Simulation summary

r2SCAN run on Cd₄OS₃ in P-43m, no. 215 finished: D_calc = 5.13 g/cm^3, formation energy ΔEcp relative to the most competing phases = 68 meV per atom, cohesive energy of the solid = 2.85 eV atom⁻¹
r2SCAN run on Ba3AgSbO6 in R-3c finished: theoretical Eg = 2.56 eV
PBEsol run on Ni₅Mn in Cmmm, no. 65 finished: cell length a = 3.484 angstrom, unit-cell edge length b = 10.48 angstrom, lattice parameter c = 3.503 angstrom, D_calc = 9.049 g/cm^3, average nearest-neighbour interatomic distance = 2.452 angstrom
G₀W₀@r2SCAN run on BaCaSn in Pnma finished: theoretical difference between the direct and fundamental G0W0 band gaps without excitonic effects = 0.06 eV
DD-r2SCANH with spin-orbit coupling run on RbGeF₃ in Pna2₁, no. 33 finished: lowest direct band-to-band transition energy minus band gap in DD-r2SCANH = 0.02 eV
r2SCAN+rVV10 run on RuAl(110)/Sn-terminated Zr₂SnC(0001) finished: work of interfacial separation per unit area = 3.23 J m-2, work of adhesion Wad (at most 2γ_metal) = 3.23 J m-2, Young contact angle θY = 79 deg, interlayer distance at the interface = 2.33 angstrom
r2SCAN+rVV10 run on Si₃Ge(112) (P-4m2) [diamond structure (110)] on top of Cu₂S(100) (P4₃2₁2) finished: interface separation energy = 1.31 J m-2, shortest nearest-neighbour distance across the interface = 2.20 angstrom, interfacial dipole shift = -0.17 eV
r2SCAN+U run on CrP₄O₁₂ in C2/c, no. 15 finished: m*h,∥c = 1.4 m₀, hole eff. mass (b direction) = 17 m₀, hole effective mass perpendicular to the bc plane = 24 m₀
HSE06 run on blue gold (In₂Au), -1.6% uniaxial strain parallel to [111] finished: lowest Γ-point phonon frequency excluding acoustic modes (imaginary reported as negative) = 113.2 cm⁻¹
r2SCAN with HSE06 band edges run on brannerite-type V₂MgO₆, O self-interstitial (Oᵢ), in the growth environment that most promotes this defect finished: formation energy (charge +4, Fermi level at VBM) = -0.57 eV, formation energy (charge +3, Fermi level at VBM) = -0.83 eV, formation energy (charge +1, Fermi level at VBM) = 1.20 eV, formation energy (charge 0, Fermi level at VBM) = 2.69 eV, formation energy (charge -1, Fermi level at VBM) = 6.02 eV, formation energy (charge -2, Fermi level at VBM) = 8.47 eV
mBEEF run on Hf5Cd4Al in P4/mmm, +1% biaxial strain in the (001) plane finished: density of states N(E) averaged over approximately EF ± 0.2 eV = 0.870 states/eV per atom
Boltzmann equation in the hybrid HSE06 run on pyrochlore Sn₂Nd₂O₇ finished: off-diagonal share of the lattice thermal conductivity at 300 K in an HSE06 BTE calculation = 9.98 %, HSE06 Boltzmann-transport lattice thermal conductivity anisotropy (highest/lowest direction) at 300 K = 1.00, phonon thermal conductivity κph in the direction where it is lowest, from the Boltzmann equation with HSE06 at 300 K = 4.47 W/mK, mean relative phonon linewidth at 300 K (HSE06) = 3.0 %, average lattice thermal conductivity at 300 K (HSE06) = 4.47 W/mK
r2SCAN with HSE06 band edges run on AuAgBa₄O₆ in Cmcm, no. 63, Pm on the Ag site (Pm_Ag), in the growth environment that most promotes this defect finished: formation energy (charge +2, Fermi level at VBM) = -0.06 eV, formation energy (charge 0, Fermi level at VBM) = 3.85 eV
HSE06 run on ZrCaO₃ in I4/mcm, no. 140 finished: electronic dielectric constant = 4.01, refractive index n = 2.00, optical birefringence = 0.034, reflectivity below the band gap = 0.112, electronic polarizability volume = 7.88 Å³ per formula unit; vs measured: ZrCaO3 (orthorhombic perovskite, Pnma): refractive index 2.05 (at 589 nm, least principal value)
r2SCAN run on Al₃Ag in P2/c, no. 13 finished: V/N = 16.4 Å^3/atom
PBEsol run on rock-salt NaI finished: top Γ-point phonon frequency ν_max with the long-range dipole-dipole (LO-TO) correction = 172 cm⁻¹, wavenumber of the LO mode at the zone centre = 172 cm⁻¹; vs measured: zone-centre LO phonon 176 cm⁻¹ (NaCl type)
r2SCAN+SOC run on PtCs₂F₄Cl₂ in I4/mmm, no. 139, -1% uniaxial strain parallel to [001] finished: V/N = 22.8 Å^3/atom
r2SCAN run on In₄Hf₃Mg in Pmna, no. 53 finished: electron occupation of the 5d subshell per hafnium atom = 3.2, hafnium 5d band centre (filled states only, Fermi level at zero) = -1.78 eV, electron occupation of the 5s subshell per indium atom = 1.1, indium 5s band centre (filled states only, Fermi level at zero) = -6.14 eV, electron occupation of the 5p subshell per indium atom = 2.4, indium 5p band centre (filled states only, Fermi level at zero) = -3.14 eV
r2SCAN run on Li₂Si₂O₅ in Ccc2, no. 37 finished: phonon free energy Fph(50 K) = 96 meV per atom, phonon free energy Fph(100 K) = 95 meV per atom, phonon free energy Fph(200 K) = 90 meV per atom, phonon free energy Fph(298 K) = 79 meV per atom, phonon free energy Fph(600 K) = 15 meV per atom, phonon free energy Fph(1000 K) = -120 meV per atom
r2SCAN run on In2TeO6 in P321 finished: elastic constant C11 = 268 GPa, elastic constant C12 = 120 GPa, elastic constant C13 = 127 GPa, elastic constant C33 = 211 GPa, elastic constant C44 = 74.1 GPa, elastic constant C14 = 0.9 GPa
HSE06 run on Sr2RhZrO6 in C2/m finished: theoretical Eg = 0.52 eV
r2SCAN run on a-SiO₂/largely crystalline HfO₂ with a dipole layer of mixed oxide, 75% Ba plus 25% W (remark: a learned potential made the glass) finished: ΔVT = -1.109 V, extra thickness = 3.431 angstrom, energy relative to the crystalline oxide, normalised per cation = -1.374 eV
r2SCAN+rVV10 run on amorphous La73Si27 oxide (remark: a learned potential made the glass) finished: material density = 5.505 g/cm^3, E-modulus = 76.059 GPa, ⟨CN_cation⟩ = 6.239, avg. bond length = 2.353 angstrom, formation energy = -3.580 eV atom⁻¹
r2SCAN+rVV10 run on Al₂CaO₄ in P2₁/m, no. 11, (001) facet finished: γ_surf = 1.46 J m-2